First-principles data

Y4RuAl in C2/c | r2SCAN | reflectance (450 nm): 48 % | reflectance (550 nm): 48 % | reflectance (633 nm): 50 % | reflectance (650 nm): 51 %
tetragonal Ti₅MoIr₄ in P4/mmm, no. 123 | r2SCAN | reflectance (450 nm): 50 % | reflectance (550 nm): 53 % | reflectance (633 nm): 54 % | reflectance (650 nm): 55 %